Simulation summary

AgAlBrCl3 in P1, #1
functional: r2SCAN+rVV10
me* (DOS): 0.43 mₑ
effective density of states for electrons at T = 300 K: 7e+18 per cm³
energy distance from the lowest conduction band to the next: 1.92 eV
mh: 3.2 mₑ
density of states effective mass of holes: 3.6 mₑ
effective density of states in the valence band at 300 K: 1.7e+20 per cm³

RbNaF2 in P4/nmm
functional: r2SCAN meta-GGA
me* (DOS): 0.52 mₑ
effective density of states for electrons at T = 300 K: 9.3e+18 per cm³
energy distance from the lowest conduction band to the next: 1.78 eV
mh: 4.3 mₑ
density of states effective mass of holes: 27 mₑ
effective density of states in the valence band at 300 K: 3.5e+21 per cm³

Fe3O2F4 in Cmmm, #65
functional: r2SCAN+U
me* (DOS): 14 mₑ
effective density of states for electrons at T = 300 K: 1.3e+21 per cm³
energy distance to the next-lowest conduction band with the same spin orientation: 0.00 eV
spin splitting between the conduction band edges: 0.58 eV
mh: 10 mₑ
density of states effective mass of holes: 12 mₑ

Fr4AtBr3 in Cmmm, #65
functional: r2SCAN+rVV10
me* (DOS): 0.32 mₑ
effective density of states for electrons at T = 300 K: 4.5e+18 per cm³
energy distance from the lowest conduction band to the next: 0.92 eV
mh: 3.5 mₑ
density of states effective mass of holes: 5.1 mₑ
effective density of states in the valence band at 300 K: 2.9e+20 per cm³